Simulation summary

rhombohedral BiCsSe2 [R3m, No. 160]; hybrid DFT (HSE06); calculated least direct gap: 1.98 eV; calculated band gap with spin-orbit coupling: 1.11 eV; calculated least direct gap with spin-orbit coupling: 1.43 eV
cubic Li2NaSb [Fm-3m, No. 225]; hybrid DFT (HSE06); calculated least direct gap: 2.40 eV; calculated band gap with spin-orbit coupling: 1.01 eV; calculated least direct gap with spin-orbit coupling: 2.18 eV
monoclinic C18H14N4S3 [C2/c, No. 15]; hybrid DFT (HSE06); calculated least direct gap: 2.38 eV; calculated band gap with spin-orbit coupling: 2.38 eV
monoclinic InNaP2O7 [P21/c, No. 14]; DFT (r2SCAN); calculated least direct gap: 4.78 eV
trigonal Nb3Br7Cl [P3m1, No. 156]; r²SCAN+rVV10; calculated least direct gap: 0.67 eV
monoclinic Sr2ZnB2O6 [C2/m, No. 12]; hybrid DFT (HSE06); calculated least direct gap: 5.83 eV; calculated band gap with spin-orbit coupling: 5.83 eV
monoclinic Sc2Tl2TeS6 [C2/m, No. 12]; hybrid DFT (HSE06); calculated least direct gap: 2.24 eV; calculated band gap with spin-orbit coupling: 1.72 eV; calculated least direct gap with spin-orbit coupling: 2.08 eV
Cs3Hf3Ge3SbO16 [R3m]; r²SCANh; calculated least direct gap: 5.23 eV; density: 4.65 g/cm³; energy above competing phases: 6 meV/atom